DFT results

## monolayer tungsten diselenide stacked on monolayer cadmium iodide
r²SCAN+rVV10 with HSE06 band edges results
electron barrier from the bottom layer into the top layer: 0.039 eV

## monolayer BiClTe stacked on monolayer molybdenum ditelluride
r²SCAN+rVV10 with HSE06 band edges results
electron barrier from the bottom layer into the top layer: -0.736 eV

## monolayer MoxW1−xTe2 (x = 0.5) stacked on monolayer tin diselenide
r²SCAN+rVV10 with HSE06 band edges results
remark: unreliable, as it has next to no gap
electron barrier from the bottom layer into the top layer: 1.08 eV

## monolayer PtSeS stacked on monolayer HfSeS
r²SCAN+rVV10 with HSE06 band edges results
electron barrier from the bottom layer into the top layer: 0.129 eV

## monolayer magnesium bromide stacked on monolayer hafnium trisulfide
r²SCAN+rVV10 with HSE06 band edges results
electron barrier from the bottom layer into the top layer: 2.47 eV

## MoO3 on CdI2
r²SCAN+rVV10 with HSE06 band edges results
remark: unreliable, as it has next to no gap
electron barrier from the bottom layer into the top layer: -2.63 eV

## monolayer platinum diselenide stacked on monolayer zirconium disulfide
r²SCAN+rVV10 with HSE06 band edges results
electron barrier from the bottom layer into the top layer: 0.821 eV

## monolayer platinum diselenide stacked on monolayer titanium nitride bromide
r²SCAN+rVV10 with HSE06 band edges results
electron barrier from the bottom layer into the top layer: 1.241 eV

## monolayer ZrSeS stacked on monolayer bismuth oxyiodide
r²SCAN+rVV10 with HSE06 band edges results
electron barrier from the bottom layer into the top layer: -0.107 eV

## monolayer tungsten disulfide stacked on monolayer mercuric iodide
r²SCAN+rVV10 with HSE06 band edges results
electron barrier from the bottom layer into the top layer: 0.079 eV

## monolayer calcium hydroxide stacked on monolayer ZrSSe
r²SCAN+rVV10 with HSE06 band edges results
electron barrier from the bottom layer into the top layer: 3.90 eV

## Mo0.5W0.5S2 on WTe2
r²SCAN+rVV10 with HSE06 band edges results
electron barrier from the bottom layer into the top layer: -0.365 eV